Calculated properties

* Bi2Se2S [R3m], S_Se defect, 3a site at x = 0, y = 0, z = 0.6, growth conditions giving the lowest defect formation energy: r2SCAN+rVV10 with HSE06 band edges formation energy with Fermi level at valence band top (charge +2) 0.55 eV, formation energy with Fermi level at valence band top (charge 0) 0.04 eV
* Mg3TeO6 [R-3], H_i defect, in the growth environment that most promotes this defect: r2SCAN with HSE06 band edges formation energy with Fermi level at valence band top (charge +1) -1.86 eV, formation energy with Fermi level at valence band top (charge -1) 6.68 eV
* magnesium vanadium nitride Mg2VN3 [Cmc2_1], Vac_Mg defect, in the growth environment that most promotes this defect: r2SCAN with HSE06 band edges formation energy with Fermi level at valence band top (charge +3) 3.15 eV, formation energy with Fermi level at valence band top (charge 0) 6.21 eV, formation energy with Fermi level at valence band top (charge -1) 6.43 eV, formation energy with Fermi level at valence band top (charge -2) 7.52 eV
* gallium aluminum arsenide GaAl3As4 [P-43m], Ga_Al defect, in the growth environment that most promotes this defect: r2SCAN with HSE06 band edges formation energy with Fermi level at valence band top (charge 0) 0.00 eV
* barium molybdenum oxide BaMo3O10 [P2_1/c], H_i defect, in the growth environment that most promotes this defect: r2SCAN with HSE06 band edges (remark: further charges may be stable) formation energy with Fermi level at valence band top (charge +1) -2.62 eV, formation energy with Fermi level at valence band top (charge -1) 4.92 eV
* HgGa4As4Se [R3m], As vacancy, site 3a at 0 0 0.05, in the growth that favours it most: r2SCAN+rVV10 with HSE06 band edges (remark: further charges may be stable) formation energy with Fermi level at valence band top (charge +1) 1.94 eV, formation energy with Fermi level at valence band top (charge 0) 2.25 eV, formation energy with Fermi level at valence band top (charge -1) 2.83 eV, formation energy with Fermi level at valence band top (charge -2) 4.00 eV, formation energy with Fermi level at valence band top (charge -3) 5.55 eV
* bismuth scandium telluride BiScTe3 [R3m], Pb_Bi defect, in the growth environment that most promotes this defect: r2SCAN+rVV10 with HSE06 band edges formation energy with Fermi level at valence band top (charge 0) 0.21 eV, formation energy with Fermi level at valence band top (charge -1) 0.21 eV
* potassium bismuth fluoride KBi4F13 [I-4], K_Bi defect, in the growth environment that most promotes this defect: r2SCAN with HSE06 band edges (remark: further charges may be stable) formation energy with Fermi level at valence band top (charge -1) 2.93 eV, formation energy with Fermi level at valence band top (charge -2) 4.36 eV
* barium tin fluoride BaSnF6 [R-3], Ni_Sn defect, in the growth environment that most promotes this defect: r2SCAN with HSE06 band edges formation energy with Fermi level at valence band top (charge 0) 0.27 eV, formation energy with Fermi level at valence band top (charge -1) 4.31 eV, formation energy with Fermi level at valence band top (charge -2) 9.24 eV
* AgGaS2 [Pna21], interstitial S, in the growth that favours it most: r2SCAN with HSE06 band edges formation energy with Fermi level at valence band top (charge +2) 0.76 eV, formation energy with Fermi level at valence band top (charge +1) 0.84 eV, formation energy with Fermi level at valence band top (charge 0) 1.51 eV, formation energy with Fermi level at valence band top (charge -1) 4.28 eV, formation energy with Fermi level at valence band top (charge -2) 5.88 eV
* MgCu2SiS4 [I-42m], H_i defect, in the growth environment that most promotes this defect: r2SCAN with HSE06 band edges formation energy with Fermi level at valence band top (charge +1) 0.83 eV, formation energy with Fermi level at valence band top (charge -1) 3.39 eV
* K4B10O19H4 [C2/c], Cl_O defect, 8f site at (0.02, 0.21, 0.63), most favorable growth conditions for the defect: r2SCAN with HSE06 band edges formation energy with Fermi level at valence band top (charge +1) 0.07 eV, formation energy with Fermi level at valence band top (charge 0) 5.72 eV, formation energy with Fermi level at valence band top (charge -1) 9.67 eV